the Fm-3m BaO(100)/F-43m GaSb(100) interface was studied in r2SCAN+rVV10 with HSE06 band edges, where its valence offset (film less substrate) equals -2.85 eV and its conduction offset (film less substrate) equals -0.238 eV. B2CS in No. 122 was studied in r2SCAN+rVV10, where its net magnetic moment equals 0.0 μB per atom. LaYRh4Ge4 in P4/mmm was studied in r²SCAN, where its field gradient Vzz (La) equals -7.20 ×10²¹ V/m², its field gradient's asymmetry (La) equals 0.00, its quadrupole coupling size (La) equals 35.9 MHz, its highest NQR line (La) equals 7.68 MHz, its field gradient Vzz (Y) equals -3.19 ×10²¹ V/m² and its field gradient's asymmetry (Y) equals 0.00. Interstitial H in SrY2Si3O10 in P-1 (in the growth that favours it most) was studied in r2SCAN with HSE06 band edges, where its formation energy with Fermi level at valence band top (charge +1) equals -2.32 eV and its formation energy with Fermi level at valence band top (charge -1) equals 6.58 eV. F-43m AlSb(110) on P-3m1 HfS2(0001) was studied in r2SCAN+rVV10, where its work of separation equals 0.20 J/m², its shortest distance across equals 3.46 Å and its interface dipole equals -0.24 eV. Within r2SCAN+U and HSE06, MgMnTi2O6 in No. 146 (remark: signs depend on the cell's orientation) is found to have a piezoelectric strain coefficient (d11) of 0.6 pC/N, a piezoelectric strain coefficient (d14) of -0.7 pC/N, a piezoelectric strain coefficient (d15) of 0.2 pC/N, a piezoelectric strain coefficient (d22) of -0.1 pC/N, a piezoelectric strain coefficient (d31) of -0.1 pC/N and a piezoelectric strain coefficient (d33) of 1.0 pC/N. Within r²SCAN, RhCo7 in Fm-3m (+3% biaxial strain in the (001) plane) is found to have a net magnetic moment of 1.8 μB per atom. Ba3PtAl10O20 in No. 12 was studied in r²SCAN, where its shear modulus equals 69.5 GPa, its Young's modulus equals 177 GPa, its Poisson ratio equals 0.28, its density equals 4.68 g/cm³, its hydrostatic bulk modulus equals 131 GPa and its universal anisotropy index equals 0.15. GaCr4Se8 in No. 216 was studied in r²SCAN, where its formation energy equals -0.8 eV per atom. Within r2SCAN+rVV10, BaAgBi3 in Pmn21 is found to have a mean Bader basin volume (Ba) of 28.8 Å³, a mean Bader basin volume (Ag) of 25.2 Å³ and a mean Bader basin volume (Bi) of 36.4 Å³. Within MACE-MPA-0 (machine-learned potential), CaY2TiO6 in No. 146 is found to have a bulk modulus of 123 GPa. MgRh2Al in No. 225 was studied in r2SCAN+D3(BJ)-ATM+SOC (remark: doubtful), where its density of states within about 0.4 eV of the Fermi level equals 0.321 states/eV per atom.